monoclinic ReMo3S4Te4 (space group #6) / r2SCAN+D3(BJ) / unit cell volume (Z = 1): 255.7 Å³ / volume per atom: 21.31 Å³
Ir4Ga3Ge (space group P4/mmm) / PBEsol / unit cell volume (Z = 1): 111.5 Å³ / volume per atom: 13.93 Å³
cubic Co5Mn3 (space group #229) / PBEsol / unit cell volume: 176.8 Å³ / number of formula units Z: 2
Pb2OSe (space group I-42d) / PET-OMat-S (machine-learned potential) (remark: doubtful: it relaxed to a cell whose proportions differ from the given one's by over 8%) / unit cell volume (16 atoms): 469.8 Å³